Calculated properties

formula & space group & case & functional & remark & result \\
\hline
SSc2 & P4/nmm & - & SG4 & - & density of states within about 0.2 eV of the Fermi level 0.847 states/eV per atom \\
CrF4Sn & C2/c & 300 K & r2SCAN+U & - & lattice thermal conductivity 2.0 W/(m K); isotopically pure lattice thermal conductivity 2.0 W/(m K); lattice thermal conductivity in 100 nm grains 1.8 W/(m K); lattice thermal diffusivity 0.81 mm²/s; isochoric heat capacity 2.52 MJ/(m³ K); heat capacity weighted anharmonic linewidth percent of frequency 5.1 \\
TiGeAs & P4/nmm & - & DFT-PBEsol & - & lowest optical phonon at the zone centre (negative if imaginary) 109.2 cm⁻¹; resistivity from phonons at 300 K (in the basal plane) 15.09 μΩ cm; resistivity from phonons at 300 K (along c) 85.15 μΩ cm; electron-phonon coupling constant λ 0.422; electrons' mean free path at 300 K 8.239 nm \\
Al3CNb3 & Fd-3m & - & DFT-r2SCAN & metallic, and in good metals electrons carry most of the heat & electronic thermal conductivity by Wiedemann Franz at 300 K 9.6 W/(m K); bulk over shear modulus 1.57; longitudinal sound speed 7.59 km/s; transverse sound speed 4.46 km/s; mean sound speed 4.94 km/s; Debye temperature 601 K; minimum lattice thermal conductivity 1.5 W/(m K) \\
1T-PtS2 & - & Pt self-interstitial, in the growth regime where the defect forms most readily & r2SCAN+rVV10 with HSE06 band edges & - & formation energy with Fermi level in mid gap 2.62 eV \\
Gd3In & Pm-3m & - & DFT-r2SCAN & - & magnetisation 2.33 T; spin polarisation at Fermi level 34 % \\
AlGa4Ni5 & P4/mmm & - & DFT-r2SCAN & - & formation energy -0.43 eV/atom \\
As2CdO6 & P-31m & - & AFQMC on cohesion (against r2SCAN) & - & correction by AFQMC to the cohesive energy 0.05 eV per atom \\
FeO4P & P6422 & - & r2SCAN+U & - & electron density of states mass 17 m_e; effective density of conduction states at 300 K 1.8e+21 per cm³; distance to the next conduction band of its spin 0.00 eV; hole mass 2.8 m_e; hole density of states mass 2.1 m_e; effective density of valence states at 300 K 7.9e+19 per cm³ \\
LaSe3Y2 & Immm & - & r2SCAN+rVV10 & - & mean Bader basin volume (La) 22.8 Å³; mean Bader basin volume (Y) 16.4 Å³; mean Bader basin volume (Se) 31.7 Å³ \\
GaLaO6Te & P312 & - & DFT-r2SCAN & - & net magnetic moment 0.00 μB/atom \\
Fm-3m PbS(111) on P63/mmc Mg3BN3(10-10) & - & - & r2SCAN+rVV10 & - & work of separation 0.76 J/m²; shortest distance across 2.38 Å; interface dipole 0.01 eV \\
Ag2CuO4 & P21 & - & r2SCAN+U & - & calculated band gap 0.57 eV \\
AgCu4La5 & P4/mmm & - & DFT-r2SCAN & - & plasma frequency 4.89 eV; rms Fermi velocity 5.67 ×10⁵ m/s; resistivity times mean free path 12.1 ×10⁻¹⁶ Ω m²; lowest plasma frequency 4.29 eV; highest plasma frequency 5.16 eV; resistivity times mean free path along best axis 10.9 ×10⁻¹⁶ Ω m² \\
AgBaMg & Pnma & - & DFT-r2SCAN & - & electrons per atom (filled shells, Ba 5p) 6.0; band centre from the Fermi level (filled shells, Ba 5p) -14.21 eV; electrons per atom (filled shells, Ag 4d) 9.9; band centre from the Fermi level (filled shells, Ag 4d) -5.01 eV \\
AlLaNiPd & R3m & - & DFT-r2SCAN & - & resistivity times mean free path along worst axis 20.0 ×10⁻¹⁶ Ω m² \\
CaMgGe & Pnma & - & HSE06 with spin–orbit coupling & - & undoped Seebeck coefficient (900 K) -29 μV/K \\
Zr2Nb2Zn & I4/mmm & - & DFT-r2SCAN & - & net magnetic moment 0.00 μB/atom \\
Se2TeY2 & Immm & N atom occupying a Se lattice site, in the growth regime where the defect forms most readily & r2SCAN+rVV10 with HSE06 band edges & further charges may be stable & formation energy with Fermi level in mid gap 1.12 eV \\
Sr2FeGaO5 & Cmc21 & - & r2SCAN+U & - & volume 13.2 Å³/atom \\
CoSn & R-3m & - & DFT-r2SCAN & - & shear modulus 25 GPa; Young's modulus 67 GPa \\
ErTl & Pm-3m & - & DFT-r2SCAN & - & unscreened plasma energy of free electrons 4.87 eV; lowest plasmon 11.26 eV; plasmonic quality −ε1/ε2 at 633 nm 0.20; sunlight absorbed by an opaque piece 36 %; daylight through a 10 nm film 18 %; mean interband ε2 from 800 to 2500 nm 36 \\
InLa6Zn2 & Immm & - & DFT-r2SCAN & - & electrons per atom (filled shells, In 5s) 1.2; band centre from the Fermi level (filled shells, In 5s) -5.34 eV; electrons per atom (filled shells, In 5p) 2.2; band centre from the Fermi level (filled shells, In 5p) -1.33 eV \\
Li3Ca3Bi2Sb & P-62m & - & r2SCAN+rVV10 & - & quadrupole coupling size (Ca) 1.70 MHz; highest NQR line (Ca) 0.363 MHz; field gradient Vzz (Bi) -9.53 ×10²¹ V/m²; field gradient's asymmetry (Bi) 0.00; quadrupole coupling size (Bi) 97.2 MHz; highest NQR line (Bi) 16.2 MHz \\